Simulation summary

| Formula | Space group | Case | Method | Volume [Å³ per atom] |
|---|---|---|---|---|
| CdSb2 | Pa-3 | - | DFT-LDA | 27.5 |
| Sr2SnO4 | P21/m | at 4 GPa | rigid-ion Morse (force field) | 16.9 |
| V2CoOs | P4/mmm | - | r2SCAN meta-GGA | 12.8 |
| Mg3Sc4 | Fmmm | - | PET-MAD-S 1.6 (machine-learned potential) | 24.1 |
| Ag2CuAl3 | Pm | - | r2SCAN meta-GGA | 15.5 |
| RbGaBr2Cl | P-1 | - | GGA-PBEsol | 34.6 |
| CsLuS2 | P63/mmc | - | HSE06 hybrid DFT | 28.0 |
| Ti5Nb5Sn6 | Amm2 | - | r2SCAN meta-GGA | 19.1 |
| Fe3InGe2 | P6/mmm | - | r2SCAN meta-GGA | 15.6 |
| RbTlAl2Br8 | R-3 | - | r²SCAN+rVV10 | 34.0 |
| Na8TiAs4 | Fd-3m | - | r2SCAN meta-GGA | 24.8 |
| Ni5Pt3Sn8 | C2/m | - | PET-OMat-S (machine-learned potential) | 18.8 |
| A15 Mo3Ir | - | at 7.5 GPa | AM05 | 14.6 |
| MgGe(PO4)2 | C2/m | - | r2SCAN meta-GGA | 10.5 |
| YZrAs2 | Fd-3m | - | r2SCAN meta-GGA | 22.2 |
| Ga3AsSb2 | P63mc | - | r2SCAN meta-GGA | 26.8 |